Computed values

PBE+U gives Pt2EuCP in Cmcm, #63 a magnetic moment per formula unit of 0.00 μB.

r2SCAN predicts that V3ReB4 in Pmm2 has a magnetic moment per formula unit of 0.00 μB.

PBE predicts that Sr9Ag2As2S7 in R-3m, #166 has a magnetic moment per formula unit of 0.00 μB.

optB88-vdW gives Pt3V2SSe9 in P3m1, #156 (remark: another spin order may be lower) a magnetic moment per formula unit of 2.49 μB.